Computed values

* Ti2Cu4Zn (Immm): DFT (r2SCAN) L* 82, a* coordinate in CIELAB color space -2, b* coordinate in CIELAB colour space 6, chroma C* 6
* La2Rh3IrGe4 (No. 115): DFT (r2SCAN) L* 73, a* coordinate in CIELAB color space 2, b* coordinate in CIELAB colour space 1, chroma C* 2
* MgNiSi2 (P21/m): DFT (r2SCAN) L* 73, a* coordinate in CIELAB color space -1, b* coordinate in CIELAB colour space -4, chroma C* 5
* LaRhIr2 (No. 166): DFT (r2SCAN) L* 84, a* coordinate in CIELAB color space 0.00, b* coordinate in CIELAB colour space 4, chroma C* 4